Simulation summary

Task: estimate the r2SCAN+rVV10 with HSE06 band edges result for the tetragonal Ca4Sb2O(001)/SiO2(001) [I-42d] heterojunction.
Answer: valence offset (film less substrate) 4.54 eV and conduction offset (film less substrate) -1.93 eV

Task: estimate the r2SCAN+rVV10 with HSE06 band edges result for the cubic SrTiO3(100)/hexagonal InN(10-10) heterojunction.
Answer: valence offset (film less substrate) -0.76 eV and conduction offset (film less substrate) 1.89 eV

Q: What does r2SCAN+rVV10 with HSE06 band edges give for P4/nmm LaOCl(001) on I-42m Cu2ZnGeSe4(001)?
A: The valence offset (film less substrate) is -3.06 eV and the conduction offset (film less substrate) is 1.74 eV.

Q: What does r2SCAN+rVV10 with HSE06 band edges give for the orthorhombic Sr2PdO3(001)/InSe(0001) [P-6m2] heterojunction?
A: The valence offset (film less substrate) is 0.49 eV and the conduction offset (film less substrate) is 1.42 eV.

Q: What does r2SCAN+rVV10 with HSE06 band edges give for Immm Rb2PtS2(011) on C2/c CaGa4O7(110)?
A: The valence offset (film less substrate) is 3.43 eV and the conduction offset (film less substrate) is 1.35 eV.

Q: What does r2SCAN+rVV10 with HSE06 band edges give for the 2H-AgAlO2(10-10)/rock-salt MgO(100) heterojunction?
A: The valence offset (film less substrate) is -0.31 eV and the conduction offset (film less substrate) is -4.12 eV.

Q: What does r2SCAN+rVV10 with HSE06 band edges give for the trigonal GaAsO4(01-12)/monoclinic ScTaO4(010) heterojunction?
A: The valence offset (film less substrate) is -0.124 eV and the conduction offset (film less substrate) is -0.607 eV.

Q: What does r2SCAN+rVV10 with HSE06 band edges give for the orthorhombic BaTiO3(010)/perovskite GdScO3(001) heterojunction (remark: 4f levels left out)?
A: The valence offset (film less substrate) is -0.52 eV and the conduction offset (film less substrate) is -3.29 eV.

Task: estimate the r2SCAN+rVV10 with HSE06 band edges result for F-43m ZnTe(110) on I-42d AgAlTe2(110), fit 2 (remark: this method missed its lab check).
Answer: valence offset (film less substrate) -0.08 eV and conduction offset (film less substrate) -0.01 eV

Task: estimate the r2SCAN+rVV10 with HSE06 band edges result for the orthorhombic YF3(101)/monoclinic GeS2(001) heterojunction.
Answer: valence offset (film less substrate) -3.57 eV and conduction offset (film less substrate) 3.28 eV

Q: What does r2SCAN+rVV10 with HSE06 band edges give for the rhombohedral Sb2Te2Se(0001)/cubic HfO2(111) heterojunction?
A: The valence offset (film less substrate) is 3.10 eV and the conduction offset (film less substrate) is -2.13 eV.

Task: estimate the r2SCAN+rVV10 with HSE06 band edges result for the trigonal CaMg2Sb2(0001)/tetragonal ZnGeP2(110) heterojunction.
Answer: valence offset (film less substrate) 0.44 eV and conduction offset (film less substrate) -0.25 eV

Q: What does r2SCAN+rVV10 with HSE06 band edges give for P63mc CdSe(10-10) on Fm-3m PbS(111)?
A: The valence offset (film less substrate) is -1.13 eV.

Task: estimate the r2SCAN+rVV10 with HSE06 band edges result for the hexagonal MoSe2(0001)/rhombohedral Bi2Te2Se(0001) heterojunction.
Answer: valence offset (film less substrate) 0.0992 eV and conduction offset (film less substrate) 1.20 eV

Q: What does r2SCAN+rVV10 with HSE06 band edges give for the cubic PbS(100)/tetragonal TeO2(101) heterojunction?
A: The valence offset (film less substrate) is 2.79 eV.

Q: What does r2SCAN+rVV10 with HSE06 band edges give for the cubic Xe(100)/cubic ScF3(110) heterojunction?
A: The valence offset (film less substrate) is 4.98 eV and the conduction offset (film less substrate) is 3.16 eV.

Q: What does r2SCAN+rVV10 with HSE06 band edges give for the tetragonal BaTiO3(110)/orthorhombic LaGaO3(100) heterojunction?
A: The valence offset (film less substrate) is 0.17 eV and the conduction offset (film less substrate) is -2.05 eV.

Task: estimate the r2SCAN+rVV10 with HSE06 band edges result for the cubic InAs(100)/cubic TiPtGe(100) heterojunction, coincidence cell 3.
Answer: valence offset (film less substrate) 0.409 eV and conduction offset (film less substrate) -0.804 eV

Task: estimate the r2SCAN+rVV10 with HSE06 band edges result for R-3m KTbS2(10-14) on Pnma CsPbBr3(010) (remark: 4f levels left out).
Answer: valence offset (film less substrate) -0.395 eV and conduction offset (film less substrate) 1.08 eV

Task: estimate the r2SCAN+rVV10 with HSE06 band edges result for the tetragonal CdZnTe2(100) [zincblende (110)]/SnSe(010) [Cmcm] heterojunction.
Answer: valence offset (film less substrate) -0.46 eV and conduction offset (film less substrate) 0.58 eV

Task: estimate the r2SCAN+rVV10 with HSE06 band edges result for I-42d CaGeN2(110) on R-3m KYS2(0001).
Answer: valence offset (film less substrate) 0.37 eV and conduction offset (film less substrate) 1.13 eV

Task: estimate the r2SCAN+rVV10 with HSE06 band edges result for the cubic CsF(100)/cubic BaSnO3(100) heterojunction, coincidence cell 2.
Answer: valence offset (film less substrate) -1.97 eV and conduction offset (film less substrate) 2.80 eV

Q: What does r2SCAN+rVV10 with HSE06 band edges give for the orthorhombic CaTiO3(001)/cubic Si(110) heterojunction?
A: The valence offset (film less substrate) is -3.55 eV and the conduction offset (film less substrate) is -0.74 eV.

Q: What does r2SCAN+rVV10 with HSE06 band edges give for the cubic ScN(100)/rhombohedral Y6WO12(01-12) heterojunction?
A: The valence offset (film less substrate) is 2.59 eV and the conduction offset (film less substrate) is -0.900 eV.

Q: What does r2SCAN+rVV10 with HSE06 band edges give for R-3m Bi2Te3(0001) on P63/m Si3N4(10-10), fit 2?
A: The valence offset (film less substrate) is 1.15 eV and the conduction offset (film less substrate) is -4.38 eV.

Measurements on the interface of ZnSe with CuGaSe2 (chalcopyrite) find a valence band offset of 0.6 eV (in size, XPS).
Task: estimate the r2SCAN+rVV10 with HSE06 band edges result for the cubic ZnSe(110)/tetragonal CuGaSe2(110) heterojunction.
Answer: valence offset (film less substrate) -0.712 eV and conduction offset (film less substrate) 0.265 eV

Task: estimate the r2SCAN+rVV10 with HSE06 band edges result for the monoclinic Al2O3(100)/orthorhombic CrSBr(001) heterojunction.
Answer: valence offset (film less substrate) -0.902 eV and conduction offset (film less substrate) 4.00 eV

Task: estimate the r2SCAN+rVV10 with HSE06 band edges result for the c-BN(110)/orthorhombic BaCO3(101) heterojunction.
Answer: valence offset (film less substrate) 1.15 eV and conduction offset (film less substrate) 0.675 eV

Q: What does r2SCAN+rVV10 with HSE06 band edges give for the chalcopyrite CuAlTe2(110)/tetragonal CuInSe2(110) heterojunction, coincidence cell 3 (remark: this method missed its lab check)?
A: The valence offset (film less substrate) is 0.16 eV and the conduction offset (film less substrate) is 1.53 eV.

Task: estimate the r2SCAN+rVV10 with HSE06 band edges result for the cubic BP(100)/cubic GaN(100) heterojunction, coincidence cell 2.
Answer: valence offset (film less substrate) 2.00 eV

Q: What does r2SCAN+rVV10 with HSE06 band edges give for P-4m2 HgCdTe2(001) [zincblende (100)] on I-43m Ca4Al6O13(100)?
A: The valence offset (film less substrate) is 2.05 eV and the conduction offset (film less substrate) is -3.11 eV.

Task: estimate the r2SCAN+rVV10 with HSE06 band edges result for the tetragonal RbN3(112)/tetragonal CuGaTe2(110) heterojunction.
Answer: valence offset (film less substrate) -2.65 eV and conduction offset (film less substrate) 1.71 eV